Calculated properties

Calculations on TiCrN₂ (P4/mmm, tetragonal) with r2SCAN meta-GGA yield a cell volume V of 36.87 Å³ and a number of formula units Z of 1.